Computed values

Q: What does MACE-MPA-0 (machine-learned potential) give for CdTiGa2 (P4/mmm)?
A: The incompressibility is 97 GPa.

Task: estimate the PBEsol result for CsKAuP (P21/m).
Answer: incompressibility 22 GPa

Task: estimate the r²SCAN result for ThZn2 (P6/mmm).
Answer: incompressibility 80 GPa

Q: What does r²SCAN give for La6ZnSn2 (P-62m)?
A: The incompressibility is 45 GPa.

Q: What does PET-OMat-S (machine-learned potential) give for Zr3Pd (Pm-3n)?
A: The incompressibility is 104 GPa.

Q: What does r²SCAN give for Rh5Zn2Sn (I4/mmm)?
A: The incompressibility is 208 GPa.

Q: What does RPBE give for body-centered tetragonal In?
A: The incompressibility is 31 GPa.
Measurements on In (I4/mmm) find a bulk modulus of 39.3 GPa (298 K).

Q: What does r²SCAN give for V3FeAs4 (Pm)?
A: The incompressibility is 98 GPa.